Simulation summary

When K$_2$NiBr$_6$ in Fm$\bar{3}$m is calculated with HSE06 with spin-orbit coupling, the valley splitting of the valence edge in HSE06 is 0.000 meV and the excess of the least direct gap over the band gap with spin-orbit coupling in HSE06 is 0.12 eV.